PdCoNi₅AgIn₄ in Pmm2, no. 25; GGA-PBE; cell volume (12 atoms): 203.5 Å³
TaSiC₂ in P-4m2, no. 115; GGA-PBEsol; cell volume: 97.05 Å³; number of atoms in the cell: 8